formula & space group & method & remark & result \\
\hline
trigonal AgCo4Ti3 & P3m1, no. 156 & PBEsol & another spin order may be lower & total spin moment 5.02 μB/formula unit \\
orthorhombic RuFeCaO4 & Pmc21, no. 26 & r²SCAN+U & the magnetic order is undecided & net magnetic moment 0.34 μB/formula unit \\
rhombohedral Pt3Ca2Li & R-3m, no. 166 & rev-vdW-DF2 & - & magnetic moment 0.00 μB per formula unit \\
cubic SnZr3C & Pm-3m, no. 221 & r²SCAN & - & magnetic moment 0.00 μB/formula unit \\
tetragonal Bi2Ni4Ta3 & I4/mmm, no. 139 & r²SCAN & - & net magnetisation 0.00 μB per formula unit \\
tetragonal Ga2Al2InIrNd & P-4m2, no. 115 & mBEEF & another spin order may be lower & total spin moment 3.33 μB per formula unit \\
tetragonal CoPt2Ni & P4/mmm, no. 123 & HSE12 & - & total spin moment 4.46 μB/formula unit \\
orthorhombic URhS3 & Pnma, no. 62 & r²SCAN & - & total magnetic moment per formula unit 0.00 μB \\
tetragonal W2LuNaO8 & I-4, no. 82 & r²SCAN & - & magnetic moment 0.00 μB/formula unit \\
orthorhombic W4Nb5CsSi18N36 & Amm2, no. 38 & r²SCAN & the magnetic order is undecided & total magnetic moment per formula unit 1.33 μB \\
monoclinic AlTa18Ge11 & C2, no. 5 & r²SCAN & - & total spin moment 0.00 μB per formula unit \\
orthorhombic NiMg2OF4 & Cmc21, no. 36 & r²SCAN & another spin order may be lower & net magnetic moment 2.0 μB/formula unit \\
monoclinic NpPbK2Se4 & P2/m, no. 10 & r²SCAN+rVV10 & - & magnetic moment 0.00 μB/formula unit \\
tetragonal TiLaCsO4 & P4/nmm, no. 129 & PBE & - & net magnetic moment 0.00 μB/formula unit \\
monoclinic Ge2MoO7 & Cm, no. 8 & r²SCAN & - & magnetic moment 0.00 μB/formula unit \\
orthorhombic WYB4 & Pbam, no. 55 & HSE06 & - & net magnetisation 0.00 μB per formula unit \\
monoclinic Sn2ZrS6 & C2/m, no. 12 & r²SCAN & - & total magnetic moment 0.00 μB per formula unit \\
tetragonal AuCsO2 & I41/amd, no. 141 & r²SCAN & - & net magnetic moment 0.00 μB/formula unit \\
cubic MoNiSrBaO6 & F-43m, no. 216 & PBEsol & other calculations of this phase find no net moment & net moment per formula unit 2.0 μB \\
rhombohedral BiRbO3 & R-3, no. 148 & r²SCAN & - & total magnetic moment 0.00 μB/formula unit \\
ZrFeAs2 & P4/nmm & r²SCAN & - & total spin moment per formula unit 0.00 μB \\
Co5SnAs2 & Immm & optB86b-vdW & another spin order may be lower & net magnetic moment 1.23 μB per formula unit \\
monoclinic Zr3Ca4BaRb6O14 & C2, no. 5 & HSEsol & - & total spin moment per formula unit 0.00 μB \\
cubic Cd3HgS4 & P-43m, no. 215 & r²SCAN+rVV10 & - & magnetic moment 0.00 μB/formula unit \\